Calculated properties

- Pn-3m Cu2O(111) on Pmc21 ScAlN2(100) [wurtzite (11-20)]: r²SCAN+rVV10 with HSE06 band edges valence offset (film less substrate) 1.02 eV, conduction offset (film less substrate) -1.24 eV
- F-43m TmNiSb(110)/Fm-3m SrO(100) interface: r²SCAN+rVV10 with HSE06 band edges (remark: 4f levels left out) valence offset (film less substrate) 3.31 eV, conduction offset (film less substrate) -1.08 eV
- F-43m TmNiSb(110)/Pn-3m Cu2O(110) interface: r²SCAN+rVV10 with HSE06 band edges (remark: 4f levels left out) valence offset (film less substrate) 1.43 eV, conduction offset (film less substrate) -0.14 eV
- C2/c BiVO4(010) on Ibam Ba2ZnSb2(010): r²SCAN+rVV10 with HSE06 band edges valence offset (film less substrate) -2.80 eV, conduction offset (film less substrate) -0.279 eV
- Amm2 La4O4Se3(010)/P4/nbm BaAl2Te4(100) interface: r²SCAN+rVV10 with HSE06 band edges valence offset (film less substrate) 0.36 eV, conduction offset (film less substrate) 0.57 eV
- F-43m ThNiSn(110)/Fm-3m SnTe(110) interface: r²SCAN+rVV10 with HSE06 band edges valence offset (film less substrate) -0.455 eV, conduction offset (film less substrate) -0.477 eV
- P6_3mc ZnO(11-20)/I-42d CuBSe2(101) interface: r²SCAN+rVV10 with HSE06 band edges valence offset (film less substrate) -1.90 eV, conduction offset (film less substrate) -1.72 eV
- Pn-3m Cu2O(110)/Fd-3m ZnAl2S4(110) interface: r²SCAN+rVV10 with HSE06 band edges valence offset (film less substrate) 1.27 eV, conduction offset (film less substrate) -0.19 eV
- P6_3mc BeO(0001)A/R-3m NaRhO2(0001) interface: r²SCAN+rVV10 with HSE06 band edges valence offset (film less substrate) -3.49 eV, conduction offset (film less substrate) 2.86 eV
- P6_3/mmc BaNiO3(10-10)/P-3m1 SrMg2Sb2(0001) interface: r²SCAN+rVV10 with HSE06 band edges valence offset (film less substrate) -2.63 eV, conduction offset (film less substrate) -0.72 eV
- P3121 GaPO4(10-10) on P3221 SiO2(10-10), fit 3: r²SCAN+rVV10 with HSE06 band edges valence offset (film less substrate) -1.06 eV, conduction offset (film less substrate) -2.21 eV
- Pmn2_1 AgCd2GaS4(110)/P-3m1 ZrS2(0001) interface: r²SCAN+rVV10 with HSE06 band edges valence offset (film less substrate) 0.47 eV, conduction offset (film less substrate) 1.02 eV
- Pm-3m SrTiO3(110)/P-4m2 Ga2AsP(100) [zincblende (110)] interface: r²SCAN+rVV10 with HSE06 band edges valence offset (film less substrate) -3.19 eV, conduction offset (film less substrate) -1.62 eV
- Pnma GdGaO3(100) on F-43m CdSe(110): r²SCAN+rVV10 with HSE06 band edges (remark: 4f levels left out) valence offset (film less substrate) -2.35 eV, conduction offset (film less substrate) 2.09 eV
- F-43m ScPtSb(110)/F-43m InAs(110) interface: r²SCAN+rVV10 with HSE06 band edges valence offset (film less substrate) 1.23 eV, conduction offset (film less substrate) 1.72 eV
- Pmc2_1 ScAlN2(010) [wurtzite (10-10)]/Pnma SrY2O4(001) interface: r²SCAN+rVV10 with HSE06 band edges valence offset (film less substrate) 2.19 eV, conduction offset (film less substrate) 1.10 eV